At the PET-OMAD-S (machine-learned potential) level, the Li-Pt-Al compound LiPtAl₂ in Fm3̄m shows a lowest ω_opt(Γ) (< 0 if imaginary) of 191.5 cm⁻¹, an isotropically averaged linear thermal expansion coefficient (TEC) at 300 K of 12.33 ×10⁻⁶ K⁻¹, a macroscopic Grüneisen parameter at 300 K of 1.714, a CP(T = 300 K) of 88.08 J/(mol K) and an entropy at 298.15 K of 101.92 J/(mol K).
At the PET-OMAD-S (machine-learned potential) level, L12 TaIr₃ in Pm3̄m shows a lowest ω_opt(Γ) (< 0 if imaginary) of 135.8 cm⁻¹, an isotropically averaged linear thermal expansion coefficient (TEC) at 300 K of 5.989 ×10⁻⁶ K⁻¹, a macroscopic Grüneisen parameter at 300 K of 2.140, a CP(T = 300 K) of 96.68 J/(mol K) and an entropy at 298.15 K of 138.00 J/(mol K).
At the GGA-PBEsol level, L21 ZrCu₂Al shows a lowest ω_opt(Γ) (< 0 if imaginary) of 134.7 cm⁻¹, an isotropically averaged linear thermal expansion coefficient (TEC) at 300 K of 11.17 ×10⁻⁶ K⁻¹, a macroscopic Grüneisen parameter at 300 K of 1.773, a CP(T = 300 K) of 95.92 J/(mol K) and an entropy at 298.15 K of 133.24 J/(mol K).
In experiments on CoSi (P213), the linear thermal expansion coefficient is 11.1 10⁻⁶/K (293 to 1073 K), the heat capacity is 10.6 cal/(mol K) (293 K) and the standard entropy is 10.3 cal/(mol K) (single crystal, 298 K). At the GGA-PBEsol level, B20 CoSi in P2₁3 shows a lowest ω_opt(Γ) (< 0 if imaginary) of 202.9 cm⁻¹, an isotropically averaged linear thermal expansion coefficient (TEC) at 300 K of 8.249 ×10⁻⁶ K⁻¹, a macroscopic Grüneisen parameter at 300 K of 1.812, a CP(T = 300 K) of 42.66 J/(mol K) and an entropy at 298.15 K of 40.16 J/(mol K).
Experiment gives Mg2Ge (Fm-3m) at ambient pressure a linear thermal expansion coefficient of 15 10⁻⁶/K (300 K), a Grüneisen parameter of 1.38 (high-temperature value, thermal expansion), a heat capacity of 16.62 cal/(mol K) (298 K) and a standard entropy of 20.67 cal/(mol K) (298 K). At the GGA-PBE level, cubic Mg₂Ge (under 3 GPa pressure) shows a lowest ω_opt(Γ) (< 0 if imaginary) of 231.2 cm⁻¹, an isotropically averaged linear thermal expansion coefficient (TEC) at 300 K of 12.88 ×10⁻⁶ K⁻¹, a macroscopic Grüneisen parameter at 300 K of 1.322, a CP(T = 300 K) of 69.87 J/(mol K) and an entropy at 298.15 K of 85.89 J/(mol K).
According to GGA-PBEsol, TaSiAs in P4/nmm has a lowest ω_opt(Γ) (< 0 if imaginary) of 93.57 cm⁻¹, an isotropically averaged linear thermal expansion coefficient (TEC) at 300 K of 7.031 ×10⁻⁶ K⁻¹, an α⊥c(300 K) of 7.213 ×10⁻⁶ K⁻¹, a linear thermal expansion coefficient parallel to the c axis at 300 K of 6.665 ×10⁻⁶ K⁻¹, a macroscopic Grüneisen parameter at 300 K of 1.567 and a CP(T = 300 K) of 67.92 J/(mol K).
At the PET-OMAD-S (machine-learned potential) level, L21 YCu₂In shows a lowest ω_opt(Γ) (< 0 if imaginary) of 107.8 cm⁻¹, an isotropically averaged linear thermal expansion coefficient (TEC) at 300 K of 17.38 ×10⁻⁶ K⁻¹, a macroscopic Grüneisen parameter at 300 K of 2.054, a CP(T = 300 K) of 99.68 J/(mol K) and an entropy at 298.15 K of 161.00 J/(mol K).
At the GGA-PBEsol level, Heusler ZrNi₂Ga in Fm3̄m shows a lowest ω_opt(Γ) (< 0 if imaginary) of 102.1 cm⁻¹, an isotropically averaged linear thermal expansion coefficient (TEC) at 300 K of 12.92 ×10⁻⁶ K⁻¹, a macroscopic Grüneisen parameter at 300 K of 2.252, a CP(T = 300 K) of 99.64 J/(mol K) and an entropy at 298.15 K of 145.44 J/(mol K).